First-principles data

| Crystal | Space group | Theory | Result |
|---|---|---|---|
| A15 V3Ge | #223 | DFT (PBE) | cell volume V (Z = 2) 108.7 Å³ |
| RbBC8 | #189 | DFT (r2SCAN) | cell volume V 1697 Å³; number of formula units Z 12 |
| MgHg2Se3 | #44 | r2SCAN+rVV10 | cell volume V (Z = 2) 335.0 Å³ |
| LaHfTaO6 | #19 | DFT (r2SCAN) | cell volume V 481.7 Å³; number of formula units Z 4 |